First-principles data

MgCd2ZnO4 (010) (space group No. 12) (7.9 Å thick film) was studied in PBEsol, where its workfunction equals 4.8 eV. MnIr2Te6 (001) (space group No. 12) (outermost layer half a layer of Mn, subsurface Te) was studied in r²SCAN, where its workfunction equals 5.0 eV. Within r²SCAN, HoNiAl2 (100) (space group No. 63) (outermost layer HoNiAl2, subsurface HoNiAl2) is found to have a workfunction of 4.2 eV. Within r²SCAN, Mn6Fe7 (10-1) (space group No. 12) is found to have a workfunction of 4.0 eV.